Calculations on NiZrCl6 (space group No. 34) with r2SCAN+U yield a computed smallest direct gap of 2.97 eV.

With r²SCAN, we obtain for CaC6 (space group No. 191) a heat of formation of -0.06 eV atom⁻¹.

With r²SCAN, we obtain for Ba3SrSn2O8 (space group No. 38) a magnetic moment per atom of 0.00 μB/atom.

Calculations on InGaF4 (space group No. 127) with r2SCAN+rVV10 yield an atomic volume of 14.4 Å³/atom.

Calculations on K3Sr2Bi3Se8 (space group No. 166) with r2SCAN+rVV10 yield a heat of formation of -1.29 eV atom⁻¹.

With GGA-PBEsol, we obtain for GaAlN2 (space group P3m1) a bulk modulus B of 196 GPa.

With r2SCAN+D4, we obtain for SiPH6Br (space group No. 146) an atomic volume of 16.9 Å³/atom.

With r2SCAN+rVV10, we obtain for CsRb3Se2 (space group No. 26) a heat of formation of -1.29 eV atom⁻¹.

With LDA, we obtain for Al3NP2 (space group No. 156) (remark: without LO-TO splitting) an ω_max(Γ) of 682 1/cm.

With PET-OMat-S (machine-learned potential), we obtain for AuCuIn (space group No. 216) a lowest zone-centre optic mode frequency (negative when imaginary) of 99.52 1/cm.

Calculations on K2MgH4 (space group No. 139) with the Bethe-Salpeter equation (on r2SCAN's bands) yield an E_b^BSE (lowest singlet exciton) of 0.825 eV and a singlet–triplet exchange splitting of the lowest exciton of 305.1 meV.

With r²SCAN, we obtain for hcp magnesium a near-Fermi-level density of states (DOS, window half-width ≈ 0.2 eV) of 0.388 states/eV per atom, a polarization-averaged intraband plasma energy of 7.375 eV, an in-plane Drude plasma frequency of 7.195 eV, a Drude ħω_p (c-axis component) of 7.723 eV, a directionally averaged resistivity–mean free path product of 10.53 10⁻¹⁶ Ω m² and a ρ_0λ within the basal plane of 10.92 10⁻¹⁶ Ω m².